## monoclinic ZnAg2SiSe2S2 (No. 5)
DFT-LDA results
unit cell volume: 337.6 Å³
number of formula units Z: 2

## cubic MgTe (No. 216)
DFT (PBE) results
unit cell volume (Z = 4): 275.6 Å³

## cristobalite-type AlPO4 (No. 82)
MACE-MPA-0 (machine-learned potential) results
unit cell volume: 196.5 Å³
number of formula units Z: 2

## ilmenite-type SnZnO3
PET-OMAD-S (machine-learned potential) results
volume of the conventional unit cell (hexagonal axes): 342.4 Å³
number of atoms in the cell: 30

## 2H delafossite InCuO2
rVV10 results
conventional cell volume: 114.2 Å³
number of atoms in the cell: 8

## hexagonal Na (No. 194)
PET-OMAD-S (machine-learned potential) results
cell volume (2 atoms): 72.84 Å³

## cubic TaH2 (No. 225)
DFT (PBEsol) results
unit cell volume: 90.64 Å³
number of formula units Z: 4

## monoclinic PuIn2YSe4 (No. 10)
r2SCAN+rVV10 results
unit cell volume: 229.4 Å³
number of formula units Z: 1

## monoclinic Ti2TaHf3N6 (No. 12)
DFT (PBEsol) results
unit cell volume (24 atoms): 254.2 Å³

## monoclinic Ti4Si3Ge (No. 10)
DFT (r2SCAN) results
cell volume V: 118.6 Å³
number of formula units Z: 1

## tetragonal RuCaO3 (No. 140)
SevenNet-l3i5 (machine-learned potential) results
unit cell volume (Z = 4): 235.9 Å³

## K2AlCl4F (P4/mmm)
r2SCAN+rVV10 results
unit cell volume (Z = 1): 192.2 Å³

## cubic Mg4Li3NaF12 (No. 204)
DFT (r2SCAN) results
volume of the unit cell: 410.4 Å³
number of formula units Z: 2

## monoclinic FeKP2O7 (No. 14)
r2SCAN+U results
unit cell volume: 584.8 Å³
number of atoms in the cell: 44
volume per atom: 13.29 Å³

## tetragonal TaSbSe5 (No. 107)
DFT (PBE) results
unit-cell volume: 676.4 Å³
number of atoms in the cell: 14

## rhombohedral TaAg2SbO6 (No. 148)
MACE-MPA-0 (machine-learned potential) results
unit cell volume (hexagonal axes, 30 atoms): 375.7 Å³

## akimotoite (MgSiO3) (No. 148)
DFT (r2SCAN) results
unit cell volume (hexagonal axes): 262.2 Å³
number of atoms in the cell: 30
volume per atom: 8.740 Å³

## monoclinic TaZrC (No. 12)
DFT (r2SCAN) results
conventional cell volume: 184.4 Å³
number of atoms in the cell: 12

## Ru3Os (P63/mmc)
DFT (r2SCAN) results
volume of the unit cell: 108.9 Å³
number of formula units Z: 2

## Ru2Co3Al5 (P4/mmm)
DFT (PBEsol) results
unit cell volume: 120.9 Å³
number of atoms in the cell: 10
volume per atom: 12.09 Å³

## orthorhombic AuCuLa2 (No. 38)
DFT (r2SCAN) results
cell volume V: 212.7 Å³
number of formula units Z: 2

## Mg2Cd2ZnS3Se2 (P1)
DFT (PBEsol) results
unit cell volume: 239.4 Å³
number of formula units Z: 1
volume per atom: 23.94 Å³

## Cd3ZnSe4 (P3m1)
DFT (PBEsol) results
unit cell volume: 213.2 Å³
number of formula units Z: 1
volume per atom: 26.65 Å³

## Lu2AgNbO6 (R3)
hybrid DFT (HSE06) results
volume of the conventional unit cell (hexagonal axes, 30 atoms): 396.6 Å³
volume per atom: 13.22 Å³

## monoclinic Fe2CuTl2Li3Se6 (No. 3)
DFT (r2SCAN) results
unit-cell volume (Z = 1): 327.9 Å³

## tetragonal RuNb2 (No. 123)
HISS results
conventional cell volume (6 atoms): 97.58 Å³

## γ-Ni
DFT-LDA results
conventional cell volume: 39.94 Å³
number of atoms in the cell: 4

## orthorhombic Ni3V3Nb6C2 (No. 44)
DFT (PBE) results
unit cell volume (56 atoms): 777.3 Å³

## hexagonal Ir2B3 (No. 194)
DFT-LDA results
cell volume: 98.62 Å³
number of formula units Z: 2

## tetragonal TaBiBa2O6 (No. 123)
DFT (PBE) results
volume of the unit cell (Z = 1): 162.7 Å³
volume per atom: 16.27 Å³

## tetragonal GaAl2Sb2As (No. 107)
DFT (r2SCAN) results
conventional cell volume: 263.8 Å³
number of atoms in the cell: 12

## NbRu (P4/mmm)
DFT (PBEsol) results
conventional cell volume: 30.90 Å³
number of formula units Z: 1